Mo4TaZr (space group Cmmm) | RPA@r²SCAN | E_f -0.11 eV/atom
Al2Pd4Sc3 (space group P-3m1) | r2SCAN meta-GGA | computed bandgap 0.00 eV
OPoTh (space group P4/nmm) | HSE06 hybrid DFT | computed direct band gap 1.13 eV | computed band gap with SOC 0.33 eV | computed lowest direct bandgap including spin-orbit interaction 0.33 eV
CoGa3Sc8 (space group P63mc) | r2SCAN meta-GGA | Ga quadrupolar coupling magnitude 15.4 MHz | highest ν_NQR(Ga) 7.98 MHz
(110)-oriented B19 IrW surface, 3.5 Å film | vdW-DF-C09 (remark: doubtful: it includes the strain energy of another functional's geometry) | surface energy γ 4.05 J m-2
InK2Se4Tl (space group I-4) | r²SCAN+rVV10 | mean Bader effective charge Q_B of K 0.83 e | mean Bader effective charge Q_B of Tl 0.75 e | mean Bader effective charge Q_B of In 1.13 e | mean Bader effective charge Q_B of Se -0.88 e
C18H28Cl4N4O10S2Zn (space group P-1) | r²SCAN+rVV10 | energy above the hull (EAH) 275 meV per atom | energy of cohesion 4.37 eV/atom | density 1.81 g/cm³
O2Ti (space group Pmmn) | r²SCAN+U+rVV10 | E_f -3.23 eV/atom; vs measured: O2Ti (phase not stated): formation enthalpy = -944.7 kJ/mol, or -3.2639 eV/atom (from enthalpy of combustion of the metal)
Cl6Cs2LuRb (space group Fm-3m) | HSE06 hybrid DFT | computed direct band gap 6.46 eV | computed band gap with SOC 6.44 eV
CoIr3 (space group Pmmn) | r2SCAN meta-GGA | shortest Co–Ir bond length 2.65 Å | NN Ir–Ir separation 2.65 Å
MgO6Pm2Ti (space group P21/c) | r²SCAN shifted to the HSE06 gap (remark: 4f levels left out) | E_onset (direct absorption, α = 1/μm) 5.17 eV | computed excess of the optical onset over the energy gap 0.14 eV | E_onset (direct absorption, α = 10/μm) 5.31 eV | direct absorption coefficient at 589 nm 0.00 per μm | ideal solar cell efficiency for a 0.5 μm thick absorber with direct absorption only 0.0 %
C6H4Cl8N2P4 (space group P21/c) | r²SCAN+rVV10 | mean Bader effective charge Q_B of C 0.11 e | mean Bader effective charge Q_B of H 0.08 e | mean Bader effective charge Q_B of P 1.80 e | mean Bader effective charge Q_B of N -1.86 e | mean Bader effective charge Q_B of Cl -0.56 e
Cl8HgNa3Tl3 (space group R-3m) | r²SCAN+rVV10 | mean Bader effective charge Q_B of Na 0.88 e | mean Bader effective charge Q_B of Tl 0.73 e | mean Bader effective charge Q_B of Hg 0.94 e | mean Bader effective charge Q_B of Cl -0.72 e
Hg2PbS3 (space group Cc) | DFT-LDA | harmonic mean of the directional hole effective masses 0.715 m₀
AsBBaS4 (space group Pnma) | r²SCAN+rVV10 | E_f -1.04 eV/atom
La5NaTe8 (space group I-4) | DFT (PBEsol) | density 6.65 g/cm³
AgSr8Zn2 (space group Cm) | r2SCAN meta-GGA | E_f -0.05 eV/atom
Ga3AlAs2Sb2 (space group R3m), -2% uniaxial strain along [1-100] | r2SCAN meta-GGA (remark: without LO-TO splitting) | highest phonon wavenumber at q = 0 (without LO–TO splitting) 365 1/cm
Ni2PtZn2 (space group C2/m) | r2SCAN meta-GGA | hyperbolic bandwidth 0.00 eV | mean imaginary dielectric constant ε₂ due to interband transitions at wavelengths of 800 to 2500 nm 41
K2LiO24P3Ta6 (space group P1) | r2SCAN meta-GGA | O 2p electron count per atom (filled states) 5.0 | centroid of the occupied O 2p PDOS (E_VBM = 0) -2.56 eV
CdPRb (space group P4/nmm) | r2SCAN meta-GGA | electron band mass 0.19 m₀
AlNbNi4 (space group C2/m) | r2SCAN meta-GGA | imaginary part of the interband dielectric function at 0.5 eV 55 | imaginary part of the interband dielectric function at 0.75 eV 37 | imaginary part of the interband dielectric function at 1 eV 31 | imaginary part of the interband dielectric function at 1.25 eV 23 | imaginary part of the interband dielectric function at 1.5 eV 19 | imaginary part of the interband dielectric function at 2 eV 18
AuLa5Se4 (space group Immm) | r²SCAN+rVV10 | computed band gap with SOC 0.00 eV
As4Cr5 (space group I4/m) | r2SCAN meta-GGA | electric field gradient V_zz at As 5.54 ×10²¹ V/m² | asymmetry parameter of the electric field gradient at As 0.71 | As quadrupolar coupling magnitude 41.7 MHz | highest ν_NQR(As) 22.5 MHz